First-principles data

ZrSe in P6$_{3}$/mmc, #194 | BEEF-vdW | volume of the unit cell: 80.89 Å³ | number of atoms in the cell: 4
γ''-iron mononitride | DFT (r2SCAN) | volume of the unit cell (8 atoms): 74.52 Å³
potassium hexafluorouranate(IV) in P-62m | PET-OMat-S (machine-learned potential) | volume of the unit cell: 144.6 Å³ | number of atoms in the cell: 9 | volume per atom: 16.06 Å³
Zn$_{4}$Te$_{3}$Se in R-3m, #166 | r²SCAN+D3(BJ) | volume of the unit cell (hexagonal axes): 1285 Å³ | number of formula units Z: 6
V3AlC2 in P63/mmc | hybrid DFT (HSE06) | volume of the unit cell (Z = 2): 127.6 Å³
tetragonal thallium monoselenide | DFT (r2SCAN) | volume of the unit cell (Z = 8): 470.1 Å³ | volume per atom: 29.38 Å³
Ni$_{26}$Bi$_{15}$S$_{16}$ in Pm, #6 | r²SCAN+rVV10 | volume of the unit cell (Z = 1): 1001 Å³ | volume per atom: 17.57 Å³
LaPt$_{4}$Si in Cmmm, #65 | vdW-DF-cx | volume of the unit cell: 213.7 Å³ | number of atoms in the cell: 12 | volume per atom: 17.81 Å³
lead monoselenide (PbSe) in Pm-3m, #221 | MS-B86bl | volume of the unit cell (Z = 1): 53.20 Å³
Pd$_{2}$B in C2/m, #12 | hybrid DFT (HSE06) | volume of the unit cell (12 atoms): 143.4 Å³ | volume per atom: 11.95 Å³
CsTaI6 in R-3 | DFT (r2SCAN) | volume of the unit cell (hexagonal axes, Z = 3): 1055 Å³ | volume per atom: 43.94 Å³
Ag2ZrCl6 in R-3 | DFT (PBEsol) | volume of the unit cell (hexagonal axes): 662.2 Å³ | number of atoms in the cell: 27